SnC3Si8 [C222, orthorhombic]; PET-OMat-S (machine-learned potential); volume of the unit cell 378.9 Å³; number of atoms in the cell 24; volume per atom 15.79 Å³
AgZrHf [P4/nmm, tetragonal]; GGA-PBEsol; volume of the unit cell 120.2 Å³; number of atoms in the cell 6
Sn2AuRh [P-3m1, trigonal]; BLYP; volume of the conventional unit cell 91.30 Å³; number of formula units Z 1; volume per atom 22.83 Å³
3R-zirconium dichloride; LAK; unit cell volume (hexagonal axes) 202.4 Å³; number of atoms in the cell 9
MoV2O6 [P4_2/mnm, tetragonal]; MACE-MPA-0 (machine-learned potential) (remark: doubtful: it relaxed to a cell whose proportions differ from the given one's by over 8%); unit-cell volume 197.2 Å³; number of formula units Z 2
CdBiAgSe3 [C2/m, monoclinic]; r2SCAN+rVV10; unit cell volume (24 atoms) 572.2 Å³; volume per atom 23.84 Å³
Al2Nb3ZrC2 [P3m1, trigonal]; PET-OMAD-S (machine-learned potential); cell volume V 119.3 Å³; number of atoms in the cell 8; volume per atom 14.91 Å³
MnNiF6 [Fm-3m, cubic]; r2SCAN+U; unit cell volume 433.3 Å³; number of atoms in the cell 32; volume per atom 13.54 Å³
ordered Hg0.6Zn0.4S [Cm, monoclinic]; AM05; cell volume 451.8 Å³; number of atoms in the cell 20; volume per atom 22.59 Å³
TiHfGe2O8 [Imm2, orthorhombic]; HSE06 hybrid DFT; unit cell volume 248.3 Å³; number of formula units Z 2; volume per atom 10.35 Å³
Al6Zn2Pt [Immm, orthorhombic]; r2SCAN meta-GGA; volume of the unit cell 308.3 Å³; number of formula units Z 2
RbBaNb2S6 [P-3m1]; r2SCAN meta-GGA; volume of the conventional unit cell (20 atoms) 495.6 Å³